First-principles data

[PBEsol+DMFT] trigonal HfVSe4 [No. 164]: electronic heat capacity coefficient γ = 32.340 mJ/(mol K²)
[PBEsol+DMFT] monoclinic CoRuSb2 [No. 11]: electronic heat capacity coefficient γ = 3.816 mJ/(mol K²)